{"compound": "WC-type MoP", "method": "MACE-MPA-0 (machine-learned potential)", "unit cell volume (Z = 1) [Å³]": 28.38}
{"compound": "orthorhombic Co₅As", "space_group": "Cmmm, orthorhombic", "method": "r²SCAN", "remark": "doubtful", "volume of the conventional unit cell [Å³]": 134.9, "number of atoms in the cell": 12}
{"compound": "Pd4GeSi3", "space_group": "Pm", "method": "PET-OMat-S (machine-learned potential)", "cell volume (8 atoms) [Å³]": 123.7}
{"compound": "tetragonal Lu₂Pt₂Pb", "space_group": "P4₂/mnm, tetragonal", "method": "r²SCAN", "cell volume V [Å³]": 426.0, "number of atoms in the cell": 20}
{"compound": "cubic GaAlGe", "space_group": "F4̄3m, cubic", "method": "MACE-MPA-0 (machine-learned potential)", "unit cell volume [Å³]": 242.0, "number of formula units Z": 4}
{"compound": "cubic Cu", "space_group": "Fm3̄m, cubic", "method": "GGA-PBE", "conventional cell volume [Å³]": 48.09, "number of atoms in the cell": 4}
{"compound": "rhombohedral Pt₂Au₃", "space_group": "R3̄m, rhombohedral", "method": "r²SCAN+rVV10", "unit cell volume (hexagonal axes, 15 atoms) [Å³]": 244.6, "volume per atom [Å³]": 16.31}
{"compound": "cubic perovskite LaAlO₃", "method": "PET-OMat-S (machine-learned potential)", "unit-cell volume (5 atoms) [Å³]": 55.31}